Calculated properties

Q: What does HSE06 give for GeSi7 (#25) (uniaxial strain ε = +3% along [001])?
A: The calculated smallest direct gap is 1.416 eV.

Task: estimate the r2SCAN result for the Lu8Ge3RuO20 (10-1) surface (#1).
Answer: surface energy 1.0 J m-2

Q: What does r2SCAN give for the SrMo2(PO4)3 (10-14) surface (#167) (terminated by O over O and Mo)?
A: The directionally averaged tensile surface stress is 0.1 N/m.

Q: What does r2SCAN give for GaRhTaO6 (#102)?
A: The average spin moment ms per Rh site including the moments it induces is 1 Bohr magnetons.

Task: estimate the r2SCAN result for TlCuZn2O4 (I-42m).
Answer: mean atomic volume 13 Å³/atom

Task: estimate the r2SCAN result for K3Mo2O6F3 (P63/mmc).
Answer: n-type DOS effective mass 4.7 m₀, conduction band effective density of states Nc at 300 K 2.5e+20 cm⁻³, energy separation between the two lowest conduction bands 0.00 eV, hole effective mass mh* 3.9 m₀, hole DOS mass mdh 4.0 m₀ and effective density of states in the valence band at 300 K 2e+20 cm⁻³

Q: What does r2SCAN give for La2ZrO5 (Pnma)?
A: The Pugh's ratio B/G is 2.32, the longitudinal wave speed cL is 6.17 km s⁻¹, the shear wave velocity is 3.23 km s⁻¹, the average elastic wave velocity vm is 3.61 km s⁻¹, the T_Debye is 430 K and the κ_min is 1.1 W m-1 K-1.

Q: What does mBEEF give for Sc2InS (#160)?
A: The E_form is -1.2 eV/atom.

Q: What does r2SCAN give for Nb3V8In (#156)?
A: The plasma energy is 2.43 eV, the vF,rms is 1.89 ×10⁵ m/s, the ρλ is 17.2 ×10⁻¹⁶ Ω m², the plasma frequency along the direction where it is lowest is 1.66 eV, the ħω_p (max) is 2.74 eV and the resistivity scaling figure of merit ρλ for the best axis is 14.0 ×10⁻¹⁶ Ω m².

Task: estimate the HSE06 result for Na2AlGaTe4 (#7).
Answer: E_form -0.8 eV/atom

Q: What does r2SCAN+rVV10+SOC give for KY2NbO6 (#12)?
A: The mean atomic volume is 14 Å³/atom.

Task: estimate the r2SCAN+rVV10 result for amorphous Zn78Ga12W10 oxide (remark: a learned potential made the glass).
Answer: dens. 5.86 g/cm³

Q: What does r2SCAN+rVV10 give for a cubic Sr3SnO(111)/rhombohedral YOF(0001) stack (remark: this method failed a lab check: work of separation)?
A: The work of separation per unit area is 1.03 J m-2.

Q: What does r2SCANh give for Ti3GeO8 (C222)?
A: The calculated electronic band gap is 3.7 eV.

Task: estimate the r2SCAN result for Nb2FeB2 (P4/mbm).
Answer: EFG tensor eigenvalue Vzz for Nb -2.53 ×10²¹ V/m², EFG asymmetry parameter η at the Nb site 0.96, magnitude of the Nb quadrupole coupling constant 19.6 MHz, max. NQR freq. (Nb) 3.01 MHz, EFG tensor eigenvalue Vzz for Fe -0.64 ×10²¹ V/m² and EFG asymmetry parameter η at the Fe site 0.00

Q: What does r2SCAN give for La2NiSn2 (#12)?
A: The interband part of Im ε(ω) at a photon energy of 0.5 eV is 42, the interband part of Im ε(ω) at a photon energy of 0.75 eV is 29, the interband part of Im ε(ω) at a photon energy of 1 eV is 26, the interband part of Im ε(ω) at a photon energy of 1.25 eV is 22, the interband part of Im ε(ω) at a photon energy of 1.5 eV is 17 and the interband part of Im ε(ω) at a photon energy of 2 eV is 15.